Simulation summary

Co3Pt2Cu3 (P-4m2) was studied in TPSS (remark: another spin order may be lower), where its net magnetic moment per f.u. equals 6.18 μ_B.